Q: What does DFT-r2SCAN give for Al4Ga2La (Cmmm)?
A: The ρ × λ (worst axis) is 12.8 ×10⁻¹⁶ Ω m².

Q: What does DFT-r2SCAN give for InAu4Ca (Cmcm)?
A: The ρ × λ (worst axis) is 21.3 ×10⁻¹⁶ Ω m².

Q: What does DFT-r2SCAN give for La2PdZn4Ge3 (P-4m2)?
A: The ρ × λ (worst axis) is 40.0 ×10⁻¹⁶ Ω m².

Task: estimate the DFT-r2SCAN result for Mn6NdGe6 (P6/mmm).
Answer: ρ × λ (worst axis) 78.3 ×10⁻¹⁶ Ω m²

Q: What does DFT-r2SCAN give for Zn8CuPd2 (P-1)?
A: The ρ × λ (worst axis) is 12.1 ×10⁻¹⁶ Ω m².

Task: estimate the DFT-r2SCAN result for Ga3V (I4/mmm).
Answer: ρ × λ (worst axis) 80.6 ×10⁻¹⁶ Ω m²

Task: estimate the DFT-r2SCAN result for In8Hg (I4/mmm).
Answer: ρ × λ (worst axis) 8.85 ×10⁻¹⁶ Ω m²

Q: What does DFT-r2SCAN give for PtNi2W (Pnma)?
A: The ρ × λ (worst axis) is 31.6 ×10⁻¹⁶ Ω m².